Compound & Space group & Functional & Calculated bandgap energy [eV] \\
\hline
ScSiB & P-6m2 & r²SCAN+rVV10 & 0.00 \\